DFT results

RaCrF6 (R-3m); r2SCAN+rVV10; energy cost of F2 loss 4.87 eV per molecule; first-step weight loss due to F2 release 4.8 %